First-principles data

r2SCAN meta-GGA predicts that Bi₃AgO₆ (P2₁/c, monoclinic) has a volume of the unit cell (Z = 2) of 296.6 Å³. r2SCAN meta-GGA predicts that D019 TiCo3 (P63/mmc) has a volume of the unit cell (Z = 2) of 93.12 Å³. r2SCAN meta-GGA gives Ni₂Te (P3̄m1, trigonal) a volume of the unit cell (Z = 2) of 106.0 Å³ and a volume per atom of 17.67 Å³. DFT (PBEsol) predicts that HfCu₂Te₃ (C2/m, monoclinic) has a volume of the unit cell (Z = 4) of 570.9 Å³. rev-vdW-DF2 gives Nb2O5 (P-1) (remark: doubtful: a label or description may not fit the structure that was computed) a volume of the unit cell (Z = 1) of 92.93 Å³. PET-MAD-S 1.6 (machine-learned potential) predicts that ScCd₂N (R3̄m, rhombohedral) has a volume of the unit cell (hexagonal axes) of 218.1 Å³ and a number of atoms in the cell of 12. r2SCAN meta-GGA predicts that Zn₂BaLi₃ (P3̄m1, trigonal) has a volume of the unit cell (Z = 2) of 283.4 Å³. BEEF-vdW gives Cu₂TlCsCl₄ (I222, orthorhombic) a volume of the unit cell (16 atoms) of 561.5 Å³ and a volume per atom of 35.09 Å³.